[r2SCAN+SOC] Ta3LaO9 (space group Pnma), negative charge carriers (e⁻): absolute Seebeck coefficient S(T = 600 K) at doping level N = 1e+18 cm⁻³ = -725 uV/K, absolute Seebeck coefficient S(T = 600 K) at doping level N = 1e+19 cm⁻³ = -527 uV/K, absolute Seebeck coefficient S(T = 600 K) at doping level N = 1e+20 cm⁻³ = -328 uV/K, absolute Seebeck coefficient S(T = 600 K) at doping level N = 1e+21 cm⁻³ = -127 uV/K
[r2SCAN+SOC] pseudocubic Si3P4 (space group P-43m), negative charge carriers (e⁻) (remark: The undoped crystal's own electrons and holes change the coefficient by 10 μV/K or more up to 10¹⁸ per cm³ at 600 K and up to 10¹⁹ at 900 K, and the second set's often at heavier doping and lower temperature too. Those values hang on the gap, and on giving electrons and holes the same relaxation time. r2SCAN usually makes a gap too narrow. HSE06 gives these bands a gap of 1.02 eV): absolute Seebeck coefficient S(T = 600 K) at doping level N = 1e+18 cm⁻³ = -459 uV/K, absolute Seebeck coefficient S(T = 600 K) at doping level N = 1e+19 cm⁻³ = -386 uV/K, absolute Seebeck coefficient S(T = 600 K) at doping level N = 1e+20 cm⁻³ = -199 uV/K, absolute Seebeck coefficient S(T = 600 K) at doping level N = 1e+21 cm⁻³ = -74 uV/K
[r2SCAN+SOC] BaAu2 (space group P6/mmm), holes (remark: The undoped crystal's own electrons and holes change the coefficient by 10 μV/K or more up to 10²¹ per cm³ at 300 K, up to 10²¹ at 600 K and up to 10²¹ at 900 K, and the second set's often at heavier doping and lower temperature too. Those values, of which some even have their sign reversed, hang on the overlap, and on giving electrons and holes the same relaxation time. r2SCAN can close a real gap. HSE06 gives these bands no gap): absolute Seebeck coefficient S(T = 600 K) at doping level N = 1e+18 cm⁻³ = -13 uV/K, absolute Seebeck coefficient S(T = 600 K) at doping level N = 1e+19 cm⁻³ = -13 uV/K, absolute Seebeck coefficient S(T = 600 K) at doping level N = 1e+20 cm⁻³ = -13 uV/K, absolute Seebeck coefficient S(T = 600 K) at doping level N = 1e+21 cm⁻³ = -12 uV/K
[HSE06+SOC] Al4ThC4 (space group I4/m), negative charge carriers (e⁻): absolute Seebeck coefficient S(T = 600 K) at doping level N = 1e+18 cm⁻³ = -199 uV/K, absolute Seebeck coefficient S(T = 600 K) at doping level N = 1e+19 cm⁻³ = -356 uV/K, absolute Seebeck coefficient S(T = 600 K) at doping level N = 1e+20 cm⁻³ = -214 uV/K, absolute Seebeck coefficient S(T = 600 K) at doping level N = 1e+21 cm⁻³ = -50 uV/K
[r2SCAN+SOC] Cd3MgO4 (space group Cmmm), negative charge carriers (e⁻) (remark: The undoped crystal's own electrons and holes change the coefficient by 10 μV/K or more up to 10¹⁸ per cm³ at 600 K and up to 10¹⁹ at 900 K, and the second set's often at heavier doping and lower temperature too. Those values hang on the gap, and on giving electrons and holes the same relaxation time. r2SCAN usually makes a gap too narrow. HSE06 gives these bands a gap of 1.33 eV): absolute Seebeck coefficient S(T = 600 K) at doping level N = 1e+18 cm⁻³ = -329 uV/K, absolute Seebeck coefficient S(T = 600 K) at doping level N = 1e+19 cm⁻³ = -188 uV/K, absolute Seebeck coefficient S(T = 600 K) at doping level N = 1e+20 cm⁻³ = -59 uV/K
[HSE06+SOC] HfMg2O4 (space group C2/m), negative charge carriers (e⁻): absolute Seebeck coefficient S(T = 600 K) at doping level N = 1e+18 cm⁻³ = -508 uV/K, absolute Seebeck coefficient S(T = 600 K) at doping level N = 1e+19 cm⁻³ = -312 uV/K, absolute Seebeck coefficient S(T = 600 K) at doping level N = 1e+20 cm⁻³ = -137 uV/K, absolute Seebeck coefficient S(T = 600 K) at doping level N = 1e+21 cm⁻³ = -43 uV/K
[HSE06+SOC] AlInZnTeSe3 (space group P1), negative charge carriers (e⁻): absolute Seebeck coefficient S(T = 600 K) at doping level N = 1e+18 cm⁻³ = -373 uV/K, absolute Seebeck coefficient S(T = 600 K) at doping level N = 1e+19 cm⁻³ = -188 uV/K, absolute Seebeck coefficient S(T = 600 K) at doping level N = 1e+20 cm⁻³ = -86 uV/K
[r2SCAN+SOC] Ga3CuP2Se2 (space group P-4m2), p-type carriers (remark: The undoped crystal's own electrons and holes change the coefficient by 10 μV/K or more up to 10¹⁹ per cm³ at 900 K, and the second set's often at heavier doping and lower temperature too. Those values hang on the gap, and on giving electrons and holes the same relaxation time. r2SCAN usually makes a gap too narrow. HSE06 gives these bands a gap of 1.53 eV): absolute Seebeck coefficient S(T = 600 K) at doping level N = 1e+18 cm⁻³ = 683 uV/K, absolute Seebeck coefficient S(T = 600 K) at doping level N = 1e+19 cm⁻³ = 486 uV/K, absolute Seebeck coefficient S(T = 600 K) at doping level N = 1e+20 cm⁻³ = 295 uV/K, absolute Seebeck coefficient S(T = 600 K) at doping level N = 1e+21 cm⁻³ = 132 uV/K
[HSE06+SOC] Bi2Se2S (space group Immm), holes: absolute Seebeck coefficient S(T = 600 K) at doping level N = 1e+18 cm⁻³ = -2 uV/K, absolute Seebeck coefficient S(T = 600 K) at doping level N = 1e+19 cm⁻³ = 195 uV/K, absolute Seebeck coefficient S(T = 600 K) at doping level N = 1e+20 cm⁻³ = 197 uV/K, absolute Seebeck coefficient S(T = 600 K) at doping level N = 1e+21 cm⁻³ = 79 uV/K
[HSE06+SOC] cubic lutetium oxide, negative charge carriers (e⁻): absolute Seebeck coefficient S(T = 600 K) at doping level N = 1e+18 cm⁻³ = -475 uV/K, absolute Seebeck coefficient S(T = 600 K) at doping level N = 1e+19 cm⁻³ = -280 uV/K, absolute Seebeck coefficient S(T = 600 K) at doping level N = 1e+20 cm⁻³ = -111 uV/K
[HSE06+SOC] As2Se2S (space group R3m), p-type carriers: absolute Seebeck coefficient S(T = 600 K) at doping level N = 1e+18 cm⁻³ = 690 uV/K, absolute Seebeck coefficient S(T = 600 K) at doping level N = 1e+19 cm⁻³ = 492 uV/K, absolute Seebeck coefficient S(T = 600 K) at doping level N = 1e+20 cm⁻³ = 297 uV/K, absolute Seebeck coefficient S(T = 600 K) at doping level N = 1e+21 cm⁻³ = 118 uV/K
[r2SCAN+SOC] Ge4TeSe3 (space group R3m), negative charge carriers (e⁻) (remark: The undoped crystal's own electrons and holes change the coefficient by 10 μV/K or more up to 10¹⁸ per cm³ at 300 K, up to 10¹⁹ at 600 K and up to 10²⁰ at 900 K, and the second set's often at heavier doping and lower temperature too. Those values hang on the gap, and on giving electrons and holes the same relaxation time. r2SCAN usually makes a gap too narrow. HSE06 gives these bands a gap of 0.21 eV): absolute Seebeck coefficient S(T = 600 K) at doping level N = 1e+18 cm⁻³ = -30 uV/K, absolute Seebeck coefficient S(T = 600 K) at doping level N = 1e+19 cm⁻³ = -141 uV/K, absolute Seebeck coefficient S(T = 600 K) at doping level N = 1e+20 cm⁻³ = -132 uV/K, absolute Seebeck coefficient S(T = 600 K) at doping level N = 1e+21 cm⁻³ = -66 uV/K
[r2SCAN+SOC] C12H18BaN8O10 (space group C2), p-type carriers: absolute Seebeck coefficient S(T = 600 K) at doping level N = 1e+18 cm⁻³ = 747 uV/K, absolute Seebeck coefficient S(T = 600 K) at doping level N = 1e+19 cm⁻³ = 548 uV/K, absolute Seebeck coefficient S(T = 600 K) at doping level N = 1e+20 cm⁻³ = 348 uV/K, absolute Seebeck coefficient S(T = 600 K) at doping level N = 1e+21 cm⁻³ = 138 uV/K
[r2SCAN+SOC] NO3Br (bromine nitrate) (space group P212121), negative charge carriers (e⁻): absolute Seebeck coefficient S(T = 600 K) at doping level N = 1e+18 cm⁻³ = -740 uV/K, absolute Seebeck coefficient S(T = 600 K) at doping level N = 1e+19 cm⁻³ = -542 uV/K, absolute Seebeck coefficient S(T = 600 K) at doping level N = 1e+20 cm⁻³ = -345 uV/K, absolute Seebeck coefficient S(T = 600 K) at doping level N = 1e+21 cm⁻³ = -162 uV/K
[HSE06+SOC] Sn(PO4)F (space group Pnma), holes: absolute Seebeck coefficient S(T = 600 K) at doping level N = 1e+18 cm⁻³ = 798 uV/K, absolute Seebeck coefficient S(T = 600 K) at doping level N = 1e+19 cm⁻³ = 600 uV/K, absolute Seebeck coefficient S(T = 600 K) at doping level N = 1e+20 cm⁻³ = 401 uV/K, absolute Seebeck coefficient S(T = 600 K) at doping level N = 1e+21 cm⁻³ = 199 uV/K
[r2SCAN+SOC] Ag4P2S7 (space group C2/c), negative charge carriers (e⁻): absolute Seebeck coefficient S(T = 600 K) at doping level N = 1e+18 cm⁻³ = -612 uV/K, absolute Seebeck coefficient S(T = 600 K) at doping level N = 1e+19 cm⁻³ = -414 uV/K, absolute Seebeck coefficient S(T = 600 K) at doping level N = 1e+20 cm⁻³ = -220 uV/K
[HSE06+SOC] BaGeTeO6 (space group P312), p-type carriers: absolute Seebeck coefficient S(T = 600 K) at doping level N = 1e+18 cm⁻³ = 835 uV/K, absolute Seebeck coefficient S(T = 600 K) at doping level N = 1e+19 cm⁻³ = 637 uV/K, absolute Seebeck coefficient S(T = 600 K) at doping level N = 1e+20 cm⁻³ = 439 uV/K, absolute Seebeck coefficient S(T = 600 K) at doping level N = 1e+21 cm⁻³ = 241 uV/K
[HSE06+SOC] MgCaSrAsP (space group Cmc21), p-type carriers: absolute Seebeck coefficient S(T = 600 K) at doping level N = 1e+18 cm⁻³ = 562 uV/K, absolute Seebeck coefficient S(T = 600 K) at doping level N = 1e+19 cm⁻³ = 367 uV/K, absolute Seebeck coefficient S(T = 600 K) at doping level N = 1e+20 cm⁻³ = 193 uV/K, absolute Seebeck coefficient S(T = 600 K) at doping level N = 1e+21 cm⁻³ = 80 uV/K
[HSE06+SOC] HgCuAgGeS4 (space group I-4), negative charge carriers (e⁻): absolute Seebeck coefficient S(T = 600 K) at doping level N = 1e+18 cm⁻³ = -343 uV/K, absolute Seebeck coefficient S(T = 600 K) at doping level N = 1e+19 cm⁻³ = -163 uV/K, absolute Seebeck coefficient S(T = 600 K) at doping level N = 1e+20 cm⁻³ = -55 uV/K
[r2SCAN+SOC] Cd(C2H6OS)2(SCN)2 (space group P-1), negative charge carriers (e⁻): absolute Seebeck coefficient S(T = 600 K) at doping level N = 1e+18 cm⁻³ = -746 uV/K, absolute Seebeck coefficient S(T = 600 K) at doping level N = 1e+19 cm⁻³ = -547 uV/K, absolute Seebeck coefficient S(T = 600 K) at doping level N = 1e+20 cm⁻³ = -349 uV/K, absolute Seebeck coefficient S(T = 600 K) at doping level N = 1e+21 cm⁻³ = -149 uV/K
[HSE06+SOC] Sr6CaSnB6O18 (space group R-3), p-type carriers (remark: The holes are so heavy that they may hop rather than move in bands, which the calculation assumes): absolute Seebeck coefficient S(T = 600 K) at doping level N = 1e+18 cm⁻³ = 841 uV/K, absolute Seebeck coefficient S(T = 600 K) at doping level N = 1e+19 cm⁻³ = 642 uV/K, absolute Seebeck coefficient S(T = 600 K) at doping level N = 1e+20 cm⁻³ = 444 uV/K, absolute Seebeck coefficient S(T = 600 K) at doping level N = 1e+21 cm⁻³ = 246 uV/K
[HSE06+SOC] RbVO8I2 (space group P-1), p-type carriers (remark: The holes are so heavy that they may hop rather than move in bands, which the calculation assumes): absolute Seebeck coefficient S(T = 600 K) at doping level N = 1e+18 cm⁻³ = 782 uV/K, absolute Seebeck coefficient S(T = 600 K) at doping level N = 1e+19 cm⁻³ = 584 uV/K, absolute Seebeck coefficient S(T = 600 K) at doping level N = 1e+20 cm⁻³ = 385 uV/K, absolute Seebeck coefficient S(T = 600 K) at doping level N = 1e+21 cm⁻³ = 186 uV/K
[HSE06+SOC] MgPTe3 (space group C2/m), p-type carriers: absolute Seebeck coefficient S(T = 600 K) at doping level N = 1e+18 cm⁻³ = 650 uV/K, absolute Seebeck coefficient S(T = 600 K) at doping level N = 1e+19 cm⁻³ = 452 uV/K, absolute Seebeck coefficient S(T = 600 K) at doping level N = 1e+20 cm⁻³ = 258 uV/K, absolute Seebeck coefficient S(T = 600 K) at doping level N = 1e+21 cm⁻³ = 88 uV/K
[r2SCAN+SOC] Sc2SiO7C (space group P-1), negative charge carriers (e⁻): absolute Seebeck coefficient S(T = 600 K) at doping level N = 1e+18 cm⁻³ = -768 uV/K, absolute Seebeck coefficient S(T = 600 K) at doping level N = 1e+19 cm⁻³ = -570 uV/K, absolute Seebeck coefficient S(T = 600 K) at doping level N = 1e+20 cm⁻³ = -371 uV/K, absolute Seebeck coefficient S(T = 600 K) at doping level N = 1e+21 cm⁻³ = -170 uV/K